Simulation summary

[DFT-r2SCAN] scheelite-type CaMoO4 (101) in I41/a, terminated by CaO over O, from the bulk band edges: surface electron affinity (EA) = 2.56 eV
[r²SCAN+rVV10 shifted to the HSE06 gap] C15H14N2O2 in P-1: long-wavelength index of refraction = 1.75, optical dielectric constant = 3.08, refractive index at 589 nm = 1.80, optical birefringence (λ → ∞) = 0.266, optical anisotropy Δn (589 nm) = 0.298, Abbe coefficient = 24
[r²SCAN shifted to the HSE06 gap] Ag2CaF8Zr in Pmmm: threshold energy for direct absorption of 1 per micrometer = 5.20 eV, theoretical offset of the absorption onset above the band gap = 0.67 eV, threshold energy for direct absorption of 10 per micrometer = 5.53 eV, direct contribution to the absorption coefficient at 589 nm = 0.00 per μm, ideal solar cell efficiency for a 0.5 μm thick absorber with direct absorption only = 0.0 %
[DFT-r2SCAN] BaNiIn in C2/m: main component V_zz of the EFG tensor at Ba = -5.24 ×10²¹ V/m², EFG asymmetry (Ba) = 0.20, magnitude of e²qQ/h at the Ba site = 29.9 MHz, highest ν_NQR(Ba) = 15.0 MHz, main component V_zz of the EFG tensor at Ni = 2.78 ×10²¹ V/m², EFG asymmetry (Ni) = 0.03
[DFT-r2SCAN] NiPdCuAl in I-4m2: real part of the dielectric function at 633 nm = -7.8, imaginary part of the dielectric function at 633 nm = 16
[r²SCAN+rVV10] La12S28Sn5 in P1: average atomic basin volume of lanthanum from Bader analysis = 20.8 Å³, average atomic basin volume of tin from Bader analysis = 16.1 Å³, average atomic basin volume of sulfur from Bader analysis = 27.9 Å³
[DFT-r2SCAN] Ag4BaIn4 in P42/nmc: reflectivity at 450 nm = 66 %, reflectivity at 550 nm = 67 %, reflectivity at 633 nm = 69 %, reflectivity at 650 nm = 69 %
[DFT-HSE06] alpha-GeMn2O4: maximum atomic magnetic moment μ_max = 4.27 μ_B, saturation magnetisation μ_0M_s = 0.00 T, energy gain of the FM state over the most stable alternative spin configuration = -25 meV per magnetic atom
[DFT-r2SCAN] Al2Ca3Ge3O12 garnet: 1D u_rms(Ca) at 0 K = 0.045 Å, 1D u_rms(Al) at 0 K = 0.043 Å, 1D u_rms(Ge) at 0 K = 0.033 Å, 1D u_rms(O) at 0 K = 0.052 Å
[DFT-r2SCAN] Zr3Zn5 in Amm2: unscreened plasma energy of the conduction electrons = 3.18 eV, smallest principal Drude plasma energy ħω_p = 2.85 eV, first (lowest) plasmon energy = 14.56 eV, localised surface plasmon Q factor (−ε_1/ε_2) for 633 nm light = 0.05, solar energy absorption of an opaque layer = 42 %, luminous transmittance T_lum for a 10 nm thin film = 23 %
[DFT-r2SCAN] MgPd5P in P4/mmm: average linear thermal expansivity at room temperature = 11.5 ×10⁻⁶ K⁻¹, average linear thermal expansion coefficient between 300 and 1000 K = 12.1 ×10⁻⁶ K⁻¹, fully quasi-harmonic thermal expansion coefficient at room temperature = 12.4 ×10⁻⁶ K⁻¹, Gruneisen constant at room temperature = 2.08, thermal pressure coefficient γ_V at room temperature = 5.4 MPa/K, volumetric expansion from zero-point vibrations relative to the static lattice = 0.47 % of volume
[r²SCAN+rVV10] PdSe(001) on an InP(100) substrate: ideal work of separation = 1.31 J/m2, minimum distance across the interface d_min = 2.25 Å, interface dipole potential = 0.776 eV
[r²SCAN+rVV10 with HSE06 band edges] AlN(10-10)/monoclinic BiVO4(11-1) interface, lattice match 4: valence band offset of AlN with respect to BiVO4 = 0.357 eV, conduction band offset of AlN with respect to BiVO4 = 2.86 eV
[DFT-HSE06] Cu2F8K in I422: maximum absolute local magnetic moment on Cu (atomic-sphere integration) = 0.13 μ_B
[DFT-r2SCAN] In5Pd6Sc in Cmmm: absorption cross section per unit volume of a small sphere in water from 400 to 700 nm = 23 μm²/μm³, absorption cross section per unit volume of a small sphere in water from 700 to 1350 nm = 6.3 μm²/μm³
[PET-OMat-S (machine-learned potential)] ordered Mg0.4Zn0.6S0.6Te0.4 in R3m: Hill shear modulus = 18.93 GPa, isotropic Young's modulus in the Voigt–Reuss–Hill (VRH) scheme = 50.43 GPa, elastic modulus C11 = 82.61 GPa, elastic modulus C12 = 42.06 GPa, elastic modulus C13 = 28.64 GPa, elastic modulus C33 = 86.76 GPa
[r²SCAN+rVV10] Br2Cl4Rb2Re in I4/mmm: 4p-projected electron count per Rb site in the occupied bands = 6.0, occupied Rb 4p band centre relative to the VBM = -9.80 eV, 5d-projected electron count per Re site in the occupied bands = 5.0, occupied Re 5d band centre relative to the VBM = -2.97 eV, 4p-projected electron count per Br site in the occupied bands = 5.4, occupied Br 4p band centre relative to the VBM = -2.24 eV
[DFT-r2SCAN] BeZnSn2As4 in I-4: 1D u_rms(Be) at 298 K = 0.103 Å, 1D u_rms(Zn) at 298 K = 0.105 Å, 1D u_rms(Sn) at 298 K = 0.092 Å, 1D u_rms(As) at 298 K = 0.090 Å
[a dielectric-dependent hybrid+SOC] KSbO3/Sr0.5Ca0.5TiO3 on Sr0.5Ca0.5TiO3(001): valence band offset of KSbO3 with respect to Sr0.5Ca0.5TiO3 = -0.968 eV, theoretical bandgap of KSbO3 = 2.006 eV, theoretical bandgap of Sr0.5Ca0.5TiO3 = 3.646 eV
[r²SCAN+rVV10] cubic CdS(110) on a Ge3N4(10-10) substrate: ideal work of separation = 1.27 J/m2, minimum distance across the interface d_min = 2.16 Å, interface dipole potential = 0.293 eV
[DFT (LDA)] kullerudite (NiSe2), (100)-oriented surface, 12.1 Å thick: E_vac − E_F = 5.24 eV
[DFT-PBEsol] PtRb2 in Fm-3m: ν (Hill average) = 0.306, longitudinal wave velocity of the polycrystalline aggregate = 2.172 km s⁻¹, transverse elastic wave velocity in the polycrystal = 1.147 km s⁻¹, Θ_D (elastic) = 112.8 K
[DFT-HSE06] alpha-Mn3O4: theoretical electronic band gap = 2.79 eV
[r²SCAN+U] O14Pb5Ti5 in P1: 6s-projected electron count per Pb site in the occupied bands = 1.8, occupied Pb 6s band centre relative to the VBM = -7.34 eV, 6p-projected electron count per Pb site in the occupied bands = 1.0, occupied Pb 6p band centre relative to the VBM = -4.55 eV, 3d-projected electron count per Ti site in the occupied bands = 2.0, occupied Ti 3d band centre relative to the VBM = -5.06 eV
[DFT-HSE06] TiPo3O8 in Ia-3 (remark: without LO-TO splitting): maximum zone-center phonon frequency (no LO-TO splitting) = 795 cm^-1
[TM] Y3PbC in Pm-3m: DOS within ~0.2 eV of E_F = 0.467 states/eV per atom
[DFT-HSE06] C11H14N2O6S in P21: theoretical minimum direct energy gap = 4.74 eV, theoretical SOC-corrected band gap = 4.74 eV
[DFT (LDA)] Al2As3Ga in P31m (remark: doubtful: it includes the strain energy of another functional's geometry): ΔH_f = -0.43 eV per atom
[r²SCAN shifted to the HSE06 gap] InO(OH) in Pmn21: a-axis refractive index at 589 nm = 1.93, n_b(589 nm) = 1.92, refractive index at 589 nm for light polarized along c = 1.93
[r²SCAN+U] Sr2AlVO5 in Ima2: nearest-neighbour bond length d(Al–O) = 1.75 Å, nearest-neighbour bond length d(V–O) = 1.99 Å, nearest-neighbour bond length d(Sr–O) = 2.46 Å
[DFT-r2SCAN] Mg4SbSn in P4/mmm: real part of the dielectric function at 633 nm = 11, imaginary part of the dielectric function at 633 nm = 2.8
[DFT-r2SCAN] InRu5Ti4 in P4/mmm: absorption cross section per unit volume of a small sphere in water from 400 to 700 nm = 6.9 μm²/μm³, absorption cross section per unit volume of a small sphere in water from 700 to 1350 nm = 2.0 μm²/μm³